Simulation summary

## dibarium ferrite in P4/mmm, ↑↑↓↓ spin order
PBEsol+U results
remark: doubtful
energy relative to the parallel start: -115.8 meV per Fe atom